[r²SCAN] LaMgPt2Ga2 [P-3m1]: volume = 19.6 Å³ per atom
[r²SCAN] W2Nb2Ge3Si5 [P4mm, #99]: volume = 14.6 Å³ per atom